KTl2RuBr6 [R-3] by r2SCAN+rVV10 => formation energy per atom -0.90 eV per atom
Zn2SrGeP [I4mm] by r2SCAN => formation energy per atom -0.50 eV per atom